{"compound": "barium zinc pyrophosphate(001) surface", "space_group": "P1̄, triclinic", "system": "outermost layer BaO, subsurface 2 O", "method": "r2SCAN meta-GGA", "offset of occupied surface levels above the VB edge [eV]": 0.59, "mean in-plane tensile surface stress [N/m]": -0.5}
{"compound": "Ti2FePtSb2", "space_group": "I-42d", "method": "r2SCAN meta-GGA", "ω_max [cm^-1]": 327, "highest long-wavelength LO phonon frequency ω_LO [cm^-1]": 326, "mean phonon frequency [cm^-1]": 192, "Debye temp. (from avg. phonon frequency) [K]": 368, "largest phonon band gap [cm^-1]": 8, "zero-point energy correction [meV atom⁻¹]": 35.7}
{"compound": "V₃AuC₂", "space_group": "P6₃/mmc, hexagonal", "method": "r2SCAN meta-GGA", "DOS at E_F [per eV per atom]": 0.82}
{"compound": "Nd3AcCu4O12", "space_group": "Im-3", "method": "r2SCAN meta-GGA", "ρ_calc [g/cm^3]": 8.08, "E_compound − E_competing phases [meV atom⁻¹]": 28}